{"compound": "InGa₄N₂As₃", "space_group": "R3m", "method": "r2SCAN meta-GGA", "unit cell volume (hexagonal axes, 30 atoms) [Å³]": 567.9}
{"compound": "RbGaHf₂O₆", "space_group": "P4/mmm", "method": "r2SCAN meta-GGA", "unit cell volume (Z = 1) [Å³]": 144.1, "volume per atom [Å³]": 14.41}
{"compound": "NbMo₂Al", "space_group": "P4₂/mmc", "method": "r2SCAN meta-GGA", "unit cell volume (Z = 2) [Å³]": 126.7}
{"compound": "SrPtNi", "space_group": "Imma", "method": "SevenNet-0 (machine-learned potential)", "unit cell volume (12 atoms) [Å³]": 225.5}
{"compound": "TaPd₆In", "space_group": "P4/mmm", "method": "r2SCAN meta-GGA", "unit cell volume (8 atoms) [Å³]": 124.5}
{"compound": "NaCaTa₂N₄", "space_group": "R3̄m", "method": "DFT (PBEsol)", "unit cell volume (hexagonal axes) [Å³]": 283.0, "number of atoms in the cell": 24}
{"compound": "HfPd5Si", "space_group": "Cmmm", "method": "DFT (PBEsol)", "unit cell volume [Å³]": 213.9, "number of formula units Z": 2, "volume per atom [Å³]": 15.28}
{"compound": "K₂NiC₂", "space_group": "P3̄m1", "method": "r²SCAN+rVV10", "unit cell volume (Z = 1) [Å³]": 109.2}
{"compound": "LuLiO2", "space_group": "P63/mmc", "method": "DFT (PBEsol)", "unit cell volume (8 atoms) [Å³]": 112.2, "volume per atom [Å³]": 14.03}
{"compound": "Bi2MgO6", "space_group": "P42/mnm", "method": "r2SCAN meta-GGA", "unit cell volume (Z = 2) [Å³]": 229.0}
{"compound": "SbVAs₂Br₂", "space_group": "P6̄m2", "method": "PBE+D3(BJ)", "unit cell volume [Å³]": 146.1, "number of formula units Z": 1, "volume per atom [Å³]": 24.36}
{"compound": "SnSiGe₄N₈", "space_group": "Pm", "method": "DFT-LDA", "unit cell volume [Å³]": 170.7, "number of formula units Z": 1, "volume per atom [Å³]": 12.19}
{"compound": "Zr₆Zn₇", "space_group": "R3̄m", "method": "HSE06 hybrid DFT", "unit cell volume (hexagonal axes, Z = 3) [Å³]": 702.9, "volume per atom [Å³]": 18.02}
{"compound": "Li₂O", "space_group": "Pn3̄m", "method": "DFT (PBEsol)", "unit cell volume (Z = 2) [Å³]": 74.31}
{"compound": "MnPt₄Cu₃", "space_group": "Pmmm", "method": "MACE-MPA-0 (machine-learned potential)", "unit cell volume (Z = 1) [Å³]": 112.6}
{"compound": "Cu₂GaAlS₄", "space_group": "I4̄", "method": "r²SCANh", "unit cell volume [Å³]": 295.8, "number of atoms in the cell": 16, "volume per atom [Å³]": 18.49}
{"compound": "ScTa₆Sn₆", "space_group": "P6/mmm", "method": "r2SCAN meta-GGA", "unit cell volume [Å³]": 272.1, "number of formula units Z": 1, "volume per atom [Å³]": 20.93}
{"compound": "LiGaH4", "space_group": "P2/c", "method": "r²SCAN+rVV10", "unit cell volume (Z = 2) [Å³]": 129.1}
{"compound": "Na₂UPuBr₈", "space_group": "P2/m", "method": "r²SCAN+U", "unit cell volume [Å³]": 416.6, "number of formula units Z": 1, "volume per atom [Å³]": 34.72}
{"compound": "cubic BN", "method": "HSE06 hybrid DFT", "unit cell volume (Z = 4) [Å³]": 46.51}
{"compound": "B20 RhSi", "space_group": "P2₁3", "method": "r2SCAN meta-GGA", "unit cell volume [Å³]": 102.9, "number of formula units Z": 4}
{"compound": "La₃Pt₂AuIn₃", "space_group": "P6̄2m", "method": "DFT (PBEsol)", "unit cell volume (Z = 1) [Å³]": 212.3}
{"compound": "SrPd₂Ga₄", "space_group": "Pnma", "method": "r2SCAN meta-GGA", "unit cell volume [Å³]": 534.2, "number of formula units Z": 4}
{"compound": "Li₂TlBi", "space_group": "Fm3̄m", "method": "r²SCAN+rVV10", "unit cell volume (Z = 4) [Å³]": 358.4}
{"compound": "La₂NiTi₃O₁₀", "space_group": "I4̄m2", "method": "SevenNet-0 (machine-learned potential)", "unit cell volume (Z = 2) [Å³]": 399.1, "volume per atom [Å³]": 12.47}
{"compound": "Al₃P₂As", "space_group": "I4̄m2", "method": "r2SCAN meta-GGA", "unit cell volume [Å³]": 254.9, "number of atoms in the cell": 12, "volume per atom [Å³]": 21.24}
{"compound": "(S₂F₃)(As₂F₁₁)", "space_group": "P1", "method": "r²SCAN+D4", "unit cell volume (Z = 1) [Å³]": 270.9}
{"compound": "CdZnSn₂Sb₄", "space_group": "P4̄2c", "method": "r²SCAN+rVV10", "unit cell volume [Å³]": 523.0, "number of formula units Z": 2}
{"compound": "V₂RhPt₈", "space_group": "C2/m", "method": "r2SCAN meta-GGA", "unit cell volume [Å³]": 324.7, "number of formula units Z": 2}
{"compound": "ZnF₂", "space_group": "Fm3̄m", "method": "DFT (PBE)", "unit cell volume (Z = 4) [Å³]": 131.3, "volume per atom [Å³]": 10.94}
{"compound": "IrSeI", "space_group": "C2/m", "method": "optB86b-vdW", "unit cell volume [Å³]": 300.5, "number of atoms in the cell": 12}
{"compound": "Ti₂V₄C₃P₃", "space_group": "C2/c", "method": "r2SCAN meta-GGA", "unit cell volume [Å³]": 551.5, "number of atoms in the cell": 48, "volume per atom [Å³]": 11.49}